ZnBeSe2 [I-42d, tetragonal] (+1.5% [110]/[001] shear strain) was studied in r2SCAN meta-GGA, where its lowest optical phonon frequency at Γ (imaginary shown as negative) equals 90.48 cm⁻¹, its average high-frequency dielectric constant equals 5.999 and its zero-frequency electronic refractive index (directional average) equals 2.449.
Within GGA-PBEsol, HfGeN2O [I4mm] is found to have a lowest optical phonon frequency at Γ (imaginary shown as negative) of 145.1 cm⁻¹.